According to r2SCAN+rVV10, Amm2 BaTiO3(010) on Pnma ThS2(011) has an interfacial work of separation of 1.45 J/m2, a minimum interfacial distance of 2.14 Å and an interface dipole Δ of -1.34 eV.
At the r²SCAN level, ordered Rb0.875Na0.125Si (Pa-3, no. 205) (temp. 300 K) shows an ω at 50% κph accumulation of 18 cm-1 and an ω at 90% κph accumulation of 67 cm-1.
According to r²SCAN, ZrZn11 (I41/amd) has a Zr 4d partial density of states at the Fermi level per eV per Zr atom of 1.12 and a Zn 3d partial density of states at the Fermi level per eV per Zn atom of 0.006.
According to r2SCAN+U, MgMo2O4 (Fd-3m, no. 227) has an electron band mass of 0.56 m_0.
At the r²SCAN level, VFe2B4 (Immm, no. 71) shows an energy relative to competing phases of 3 meV/atom and a D(EF) of 0.38 per eV per atom.
According to r²SCAN, InSnO2 (I4mm, no. 107) has a theoretical Eg of 0.00 eV.
According to r2SCAN+rVV10 and r2SCAN, arsenic(III) selenide (P-1, no. 2) has an electron Fröhlich parameter αe of 0.438, an electron polaron binding energy Ep of 9.7 meV, an electron-polaron mass m_pol of 0.61 m_0, a Fröhlich polaron coupling constant for holes of 0.577, a h⁺ polaron binding energy of 13 meV and a polaron effective mass mp* (holes) of 1.1 m_0.
At the HSE06 level, Sr4Al6O12Te sodalite (remark: doubtful) shows a hole effective mass (harmonic mean over directions) of 4.242 m_0.